rhombohedral Bi2RuFeO6 (R3, #146) by DFT-PBEsol → unit cell volume (hexagonal axes, Z = 3) 363.3 Å³, volume per atom 12.11 Å³
Ba2CaYTe4 (P2/m) by r2SCAN+rVV10 → unit cell volume (Z = 1) 286.3 Å³, volume per atom 35.79 Å³
tetragonal W3MoCr2 (P4/mmm, #123) by DFT (r2SCAN) → unit cell volume 86.34 Å³, number of formula units Z 1, volume per atom 14.39 Å³
monoclinic Rb2AuCuSe2 (C2/m, #12) by PET-OMAD-S (machine-learned potential) → unit cell volume (Z = 2) 400.7 Å³
tetragonal GaAl2 (I4/mmm, #139) by DFT-PBE → unit cell volume (Z = 2) 102.0 Å³
tetragonal MgIn2Se4 (P-42m, #111) by DFT (r2SCAN) → unit cell volume (7 atoms) 200.8 Å³, volume per atom 28.68 Å³
Ca2YMn3O7 (Pmmm) by PBE+U → unit cell volume (13 atoms) 174.1 Å³
cubic Sc3GaC (Pm-3m, #221) by RPBE → unit cell volume 92.48 Å³, number of atoms in the cell 5
cubic MgSc3O (Pm-3m, #221) by MACE-MPA-0 (machine-learned potential) → unit cell volume (5 atoms) 92.26 Å³
orthorhombic GaY3N4 (Imm2, #44) by DFT-PBEsol → unit cell volume 249.9 Å³, number of formula units Z 2, volume per atom 15.62 Å³
monoclinic RbSmGaH7 (P2/c, #13) by DFT (r2SCAN) → unit cell volume 535.6 Å³, number of formula units Z 4
Mg3ZnO4 (C2/m) by DFT-PBE → unit cell volume 155.7 Å³, number of atoms in the cell 16
trigonal In2AlSb3 (P3m1, #156) by DFT-PBEsol → unit cell volume (Z = 1) 196.7 Å³
tetragonal U2O3(PO4)2 (I4/mmm, #139) by DFT (r2SCAN) → unit cell volume (30 atoms) 555.3 Å³
stannite Ag2ZnGeS4 by SG4 → unit cell volume 332.6 Å³, number of formula units Z 2, volume per atom 20.79 Å³
tetragonal Y2ScSi2 (P4/mbm, #127) by r2SCAN+rVV10 → unit cell volume 221.5 Å³, number of atoms in the cell 10
rhombohedral PdCu2Li2 (R-3m, #166) by PET-OMat-S (machine-learned potential) → unit cell volume (hexagonal axes) 190.0 Å³, number of atoms in the cell 15, volume per atom 12.66 Å³
trigonal TiRuCN (P3m1, #156) by DFT-PBEsol → unit cell volume 39.23 Å³, number of formula units Z 1
tetragonal Sc2TeSe (P4/mmm, #123) by rMS-RPBEl → unit cell volume 93.70 Å³, number of formula units Z 1
tetragonal Li2SrSiO4 (I-42m, #121) by hybrid DFT (HSE06) → unit cell volume (Z = 2) 178.5 Å³
monoclinic Ni2GeSi (P21, #4) by PET-OMat-S (machine-learned potential) → unit cell volume (8 atoms) 98.65 Å³, volume per atom 12.33 Å³
rhombohedral La4MgZn2Ga (R-3m, #166) by DFT (r2SCAN) → unit cell volume (hexagonal axes) 666.2 Å³, number of formula units Z 3
tetragonal RbLiMoO4 (I-4, #82) by DFT (r2SCAN) → unit cell volume 259.1 Å³, number of formula units Z 2
gamma-Pb3V2O8 by DFT (r2SCAN) → unit cell volume (hexagonal axes, 39 atoms) 567.1 Å³, volume per atom 14.54 Å³